Simulation summary

C11b WSi2; G0W0@r2SCAN; G0W0 quasiparticle lifetime of electrons 2 eV above the Fermi level 26.1 fs; inelastic mean free path of electrons at 2 eV from one-shot GW 17.1 nm; inelastic mean free path of electrons at 5 eV from one-shot GW 4.2 nm; G0W0 hole lifetime at 2 eV 23.8 fs; inelastic mean free path (IMFP) of 2 eV holes from G₀W₀ 12.3 nm
V3ZnC2 [P63/mmc], start: r²SCAN; G0W0@r2SCAN; G0W0 quasiparticle lifetime of electrons 2 eV above the Fermi level 3.3 fs; inelastic mean free path of electrons at 2 eV from one-shot GW 0.5 nm; G0W0 hole lifetime at 2 eV 4.4 fs; inelastic mean free path (IMFP) of 2 eV holes from G₀W₀ 1.3 nm; inelastic mean free path of electrons at 5 eV from one-shot GW 0.3 nm
Sc5CN4 [I4/m]; G0W0@r2SCAN; G0W0 quasiparticle lifetime of electrons 2 eV above the Fermi level 9.9 fs; inelastic mean free path of electrons at 2 eV from one-shot GW 7.8 nm; inelastic mean free path of electrons at 5 eV from one-shot GW 1.5 nm; G0W0 hole lifetime at 2 eV 3.8 fs; inelastic mean free path (IMFP) of 2 eV holes from G₀W₀ 0.7 nm